Simulation summary

Task: estimate the r2SCAN+rVV10 result for K2B2Se7 in C2/c, no. 15 (T = 300 K).
Answer: frequency below which phonons contribute 50% of κL in 100 nm grains 29 cm^-1 and frequency below which phonons contribute 90% of κL in 100 nm grains 100 cm^-1